Computed values

monoclinic KLiCrCl$_6$ (C2)
functional: r2SCAN+U+rVV10
unit cell volume: 456.7 Å³
number of formula units Z: 2

cubic MnRu$_2$Bi (Fm-3m)
functional: OFR2
unit cell volume (Z = 4): 249.9 Å³

trigonal AuSbSn$_2$ (P-3m1)
functional: PET-OMat-S (machine-learned potential)
unit cell volume (Z = 1): 110.4 Å³
volume per atom: 27.60 Å³

tetragonal VPd$_2$Ag (P4/mmm)
functional: PBEsol
unit cell volume (Z = 1): 58.41 Å³

tetragonal CdY$_3$Al$_2$ (P4/mmm)
functional: r2SCAN
unit cell volume: 145.6 Å³
number of formula units Z: 1

monoclinic NaSn$_3$Se$_6$ (C2/m)
functional: r2SCAN
unit cell volume: 571.2 Å³
number of formula units Z: 2

rhombohedral HfCoGe$_2$Si$_2$ (R3m)
functional: r2SCAN
unit cell volume (hexagonal axes): 288.8 Å³
number of formula units Z: 3
volume per atom: 16.05 Å³

orthorhombic C$_2$H$_8$N$_2$O$_3$ (Pna2$_1$)
functional: r2SCAN+rVV10
unit cell volume (60 atoms): 508.2 Å³
volume per atom: 8.470 Å³